Calculated properties

Formula  Symmetry  Method  Remark  Result
φ-AgIn2  I4/mcm  r2SCAN-L  -  cell volume V 277.0 Å³; number of formula units Z 4; volume per atom 23.08 Å³
MgV2S4  C2/m  SOGGA  -  cell volume V (14 atoms) 220.7 Å³
WCo3Cu2  P4/mmm  DFT (r2SCAN)  doubtful: it relaxed to a cell whose proportions differ from the given one's by over 8%  cell volume V 72.78 Å³; number of formula units Z 1; volume per atom 12.13 Å³
HfSc2Fe  P4/mmm  PET-OMat-S (machine-learned potential)  -  cell volume V 76.71 Å³; number of formula units Z 1
Co4GeSi3  R3  DFT-PBEsol  -  cell volume V (hexagonal axes) 261.2 Å³; number of formula units Z 3; volume per atom 10.88 Å³
TaW3  Ama2  DFT (r2SCAN)  -  cell volume V 266.7 Å³; number of atoms in the cell 16
Al2MoO6  P42/mnm  DFT (r2SCAN)  -  cell volume V 172.4 Å³; number of atoms in the cell 18
Pb4CdS2Se3  R3m  PET-OMat-S (machine-learned potential)  -  cell volume V (hexagonal axes, 30 atoms) 823.6 Å³
Sr3RhH4O  P4/mmm  r2SCAN+rVV10  -  cell volume V (9 atoms) 130.0 Å³; volume per atom 14.44 Å³
MgYZn2In  I-4m2  DFT (LDA)  -  cell volume V (10 atoms) 196.2 Å³; volume per atom 19.62 Å³
LaYCu2Ni2  P-3m1  DFT-PBEsol  -  cell volume V 108.4 Å³; number of atoms in the cell 6
CaPb2Te3  Immm  DFT (r2SCAN)  -  cell volume V 411.8 Å³; number of atoms in the cell 12
Cd2SeTe  P-4m2  PBE+D3(BJ)  -  cell volume V (4 atoms) 124.9 Å³
AmBrCl  Pnma  r2SCAN+rVV10  -  cell volume V 312.1 Å³; number of formula units Z 4; volume per atom 26.01 Å³
KAgF2  Pmma  PBEsol+D3  -  cell volume V 125.5 Å³; number of formula units Z 2
Cu2NiO3  C2/m  r2SCAN+U  -  cell volume V 116.4 Å³; number of formula units Z 2
LiBTe2  R3m  DFT-PBE  -  cell volume V (hexagonal axes, 12 atoms) 285.3 Å³
thoreaulite (Ta2SnO6)  -  PBEsol0+SOC  -  cell volume V (36 atoms) 454.8 Å³
ScAgGa  P-6m2  DFT-PBEsol  -  cell volume V (3 atoms) 53.58 Å³
Sn2GeC  P-4m2  DFT-PBEsol  -  cell volume V 86.31 Å³; number of formula units Z 1; volume per atom 21.58 Å³
Pb4Se3  C2/m  hybrid DFT (HSE06)  -  cell volume V (Z = 2) 418.4 Å³
bromine  P21/c  HSE06+D3(BJ)  -  cell volume V 128.4 Å³; number of atoms in the cell 4
AlBiSe  Cmc21  DFT (r2SCAN)  -  cell volume V (12 atoms) 355.8 Å³
SrNiAgZn  R3m  r2SCAN+rVV10  -  cell volume V (hexagonal axes) 254.7 Å³; number of formula units Z 3
SrAl4Ga2  Pmm2  MACE-MPA-0 (machine-learned potential)  -  cell volume V 150.3 Å³; number of formula units Z 1
In4SiO8  C2/m  MACE-MPA-0 (machine-learned potential)  -  cell volume V (26 atoms) 354.8 Å³
RuWC2  P3m1  PET-MAD-S 1.6 (machine-learned potential)  -  cell volume V 49.08 Å³; number of formula units Z 1
TiSiC2  P63mc  MACE-MPA-0 (machine-learned potential)  -  cell volume V 92.56 Å³; number of formula units Z 2
Li3AsSe4  P-43m  DFT (r2SCAN)  -  cell volume V (Z = 1) 190.6 Å³
HfZr3S8  Cmmm  DFT-PBEsol  -  cell volume V 467.2 Å³; number of atoms in the cell 24
Cs3Pb2Cl4F3  Imm2  r2SCAN+rVV10  -  cell volume V 746.4 Å³; number of atoms in the cell 24
In3Ga3P2As4  P3m1  SCAN  -  cell volume V 295.0 Å³; number of atoms in the cell 12